r2SCAN+rVV10 gives La2NF2 in P-3m1 a modulus of rigidity (G) of 48.3 GPa, a modulus of elasticity of 127 GPa, a Poisson's ratio (μ) of 0.31, a mass density of 6.48 g/cm^3, a modulus of hydrostatic compression of 111 GPa and an elastic anisotropy index Aᵁ of 0.18.
r2SCAN+rVV10 predicts that PrMg(100)/tetragonal ZrO₂(001) has a shortest interatomic distance across the interface of 2.28 Å and an interface dipole barrier of -1.24 eV.